Mg2Al6B2C5 [R-3c, no. 167]
functional: r2SCAN
formation enthalpy: -0.04 eV per atom